DFT results

Ni-Au-Cu-In compound Ni2AuCuIn8 in P422, tetragonal by PET-MAD-S 1.6 (machine-learned potential) -> volume 20 Å³ per atom
ordered TlRbTe0.5Se0.5 in C2/c, monoclinic by r2SCAN meta-GGA -> mean electron effective mass 0.45 electron masses
titanium nitride (100)/1L-ZrSe3 contact by r2SCAN+rVV10 with HSE06 band edges (remark: the sheet didn't stay whole; this method failed a lab check: a barrier's change between two contacts, against spectra) -> electron barrier 0.332 eV, hole barrier 0.892 eV
As2 In5 N1 P2 in R3m, rhombohedral, -2.4% biaxial strain in (0001), no Poisson relaxation by DFT (PBEsol) -> lowest optical phonon at the zone centre (negative if imaginary) 27.32 cm⁻¹